Computed values

Formula & Symmetry & Method & Result \\
\hline
PtCoO$_{2}$ delafossite & - & PET-MAD-S 1.6 (machine-learned potential) & volume of the conventional unit cell (hexagonal axes) 122.3 Å³; number of atoms in the cell 12; volume per atom 10.19 Å³ \\
defect chalcopyrite ZnGa$_{2}$S$_{4}$ & I-4, No. 82 & r2SCAN+rVV10 & cell volume V 288.0 Å³; number of atoms in the cell 14; volume per atom 20.57 Å³ \\
Ag$_{3}$SiTe$_{4}$ & Pmn2$_{1}$, No. 31 & r2SCAN+rVV10 & conventional cell volume (16 atoms) 476.5 Å³ \\
Cu$_{3}$Zr$_{8}$N$_{12}$ & R-3m, No. 166 & DFT (PBEsol) & unit-cell volume (hexagonal axes, 69 atoms) 932.9 Å³ \\